Simulation summary

We ran r²SCAN+rVV10 on P-4m2 InGaSb2(100) [zincblende (110)] on Fm-3m BaTe(100) and found that its work of separation W_sep is 0.341 J m⁻², its minimum interfacial distance is 3.03 Å and its interface dipole is 0.983 eV.
When ZnMnGa4S8 (P-4, tetragonal) is calculated with r2SCAN, the mean atoms-in-molecules (AIM) charge on Zn is 0.97 e, the mean atoms-in-molecules (AIM) charge on Mn is 1.23 e, the mean atoms-in-molecules (AIM) charge on Ga is 1.32 e and the mean atoms-in-molecules (AIM) charge on S is -0.94 e.
When AcAl2AmO6 (P42/ncm, tetragonal) is calculated with r2SCAN, the E above hull is 25 meV/atom, the cohesive energy is 6.43 eV atom⁻¹, the mass per unit volume is 9.31 g/cc and the energy of formation including the spin-orbit interaction is -3.435 eV atom⁻¹.
We ran r2SCAN on SrCuGe (I41md, tetragonal) and found that its reflectance at a wavelength of 450 nm is 41 %, its reflectance at a wavelength of 550 nm is 55 %, its reflectance at a wavelength of 633 nm is 61 % and its reflectance at a wavelength of 650 nm is 61 %.
When AuAgInSn3 (Pmm2, orthorhombic) is calculated with HSE06, the volume per atom is 25.1 Å^3/atom.
When AuAlSn (C2/m, monoclinic) is calculated with r2SCAN, the mean Au Bader volume is 30.0 Å3, the mean Al Bader volume is 8.4 Å3 and the mean Sn Bader volume is 23.5 Å3.
When Hf2ZrC3 (P-3m1) is calculated with r2SCAN, the mass per unit volume is 10.57 g/cc, the ΔE vs. competing phases is 2 meV/atom, the cohesive energy is 7.96 eV atom⁻¹ and the total DOS at the Fermi energy is 0.12 per eV per atom.
When La2Ru3 (Cmce, orthorhombic) is calculated with r2SCAN, the small-sphere absorption in water over the 400–700 nm range is 9.4 μm²/μm³ and the small-sphere absorption in water over the 700–1350 nm range is 3.3 μm²/μm³.
We ran HSE06 on LiO8 (C2) (-1.6% biaxial strain in the (001) plane) (remark: doubtful: the k-mesh, or the interpolation on it, may be too coarse) and found that its DOS within ~0.2 eV of EF is 0.189 states/eV per atom.
When a (11-22)-oriented surface of ZrTi2 (P6/mmm, hexagonal) is calculated with r2SCAN, the electron work function is 3.71 eV.
When TlSr3NiO6 (C2/c) is calculated with r²SCAN+U, the magnetic moment per atom is 0.09 μB/atom.
When dysprosium oxide telluride (Dy2O2Te) (I4/mmm, tetragonal) is calculated with r2SCAN (remark: 4f levels left out), the calculated energy gap is 1.46 eV.
We ran r²SCAN+U on Ag5Co2F12 (C2/m) and found that its bulk elastic modulus is 54 GPa.
When HfPtS2Se2 (P-3m1) is calculated with HSE12, the calculated minimum direct band gap is 2.041 eV.
When a missing O atom (v_O) in cesium scandium double molybdate (CsScMo2O8) (P-3m1, trigonal) (crystallographic site 6i, (x, y, z) = (0.17, 0.83, 0.35)) is calculated with DD-RSH-CAM (remark: further charges may be stable), the transition level ε(2+/1+) measured from the VBM is 4.06 eV, the transition level ε(2+/1+) measured down from the CBM is 3.55 eV, the transition level ε(1+/0) measured from the VBM is 6.14 eV and the transition level ε(1+/0) measured down from the CBM is 1.47 eV.
We ran r2SCAN on CaCuGe2O6 (C2/c, monoclinic) and found that its magnetic moment per atom is 0.10 μB/atom.
When La10Ag8LiZn (I4/mmm, tetragonal) is calculated with r2SCAN, the DOS within ~0.4 eV of EF is 0.996 states/eV per atom.
We ran r²SCAN with HSE06 band edges on a S-on-Zn antisite defect (S_Zn) in MgZn3S4 (P-43m, cubic) and found that its ZPL position for hole capture by a center of charge -1 is 2.04 eV, its relaxation energy E_rel (hole capture, initial charge -1) is 0.93 eV, its emission maximum assuming radiative hole capture by a center of charge -1 is 1.11 eV and its photoluminescence linewidth at 300 K for recombination of a valence-band hole with the defect in charge state -1 is 0.53 eV.
We ran r2SCAN on YAg3P2S8 (C2/c) and found that its C44 is 16.8 GPa, its C55 is 15.8 GPa, its C66 is 10.2 GPa, its C15 is -2.0 GPa, its C25 is -4.9 GPa and its C35 is 0.6 GPa.
We ran r2SCAN on Pd20Sn13 (C2, monoclinic) and found that its bulk elastic modulus is 133 GPa.
When LaPd2Si2 (I4/mmm) is calculated with r2SCAN, the Fermi-surface rms of the electron group velocity is 0.66 ×10⁶ m/s, the logarithmic average phonon frequency ω_log is 15 meV, the α²F(ω)/ω-weighted RMS phonon energy is 21 meV, the Eliashberg function moment 2∫ω α²F(ω) dω is 180 meV², the median phonon energy weighted by α²F(ω)/ω is 13 meV and the phonon cutoff energy is 46 meV.
We ran r2SCAN on Ba3CdTi2O8 (P-3m1) and found that its n-type DOS effective mass is 0.68 mₑ, its effective density of states in the conduction band at 300 K is 1.4e+19 cm^-3, its energy separation between the two lowest conduction bands is 0.69 eV, its hole mass is 4.6 mₑ, its mh* (DOS) is 10 mₑ and its effective density of states for holes at T = 300 K is 8.4e+20 cm^-3.
When Pt2Cu5B (Pbam, orthorhombic) is calculated with r2SCAN, the ΔEf is -0.07 eV atom⁻¹.
When Ca2Mg2Zn (C2/c, monoclinic) is calculated with r2SCAN, the reflectance at a wavelength of 450 nm is 69 %, the reflectance at a wavelength of 550 nm is 74 %, the reflectance at a wavelength of 633 nm is 76 % and the reflectance at a wavelength of 650 nm is 77 %.